Computed values

orthorhombic Y2SiGe (Amm2, No. 38)
functional: r2SCAN+SOC
calculated energy band gap: 0.00 eV

I4/mmm In(110) on C2/m HgCdO2(100)
functional: r2SCAN+rVV10
shortest distance across the interface: 2.20 Å
interface dipole barrier: -0.404 eV

amorphous Ge-Te-As-P (30 at.% Te, 27 at.% As and 7 at.% P, balance Ge)
functional: r2SCAN+rVV10
remark: a learned potential made the glass; its conductivities tend to be high
κ_min (Cahill-Pohl, 300 K): 0.36 W/m·K
high-temperature amorphous limit of thermal conductivity (Cahill–Pohl): 0.37 W/m·K
P-wave velocity V_P: 2.86 km s⁻¹
shear sound velocity: 1.61 km s⁻¹

orthorhombic RbO2Cl (Cmcm, No. 63), +1% biaxial strain parallel to (001), zero out-of-plane strain
functional: N12-SX
calculated energy band gap: 4.40 eV

hexagonal TaNiRh intermetallic (P6_3/mmc, No. 194)
functional: r²SCAN
first-neighbor distance r(Ta–Ni): 2.45 Å
nearest-neighbour Rh–Rh distance: 2.65 Å

CaGeO3 perovskite (Pnma, No. 62), substitutional lead on the germanium site, 1 out of 8
functional: r2SCAN+rVV10
ΔE_sub: 3.70 eV

orthorhombic Pt2B (platinum boride) (Pnnm, No. 58)
functional: r²SCAN
reflectivity (450 nm): 46 %
reflectivity (550 nm): 45 %
reflectivity (633 nm): 48 %
reflectivity (650 nm): 48 %

TeSe3O (P1)
functional: r2SCAN+rVV10 and r2SCAN
remark: signs depend on the cell's orientation
piezoelectric stress constant (e31): -0.02 C/m2
piezoelectric stress constant (e32): 0.01 C/m2
piezoelectric stress constant (e33): 0.24 C/m2
piezoelectric stress constant (e34): 0.21 C/m2
piezoelectric stress constant (e35): -0.09 C/m2
piezoelectric stress constant (e36): -0.09 C/m2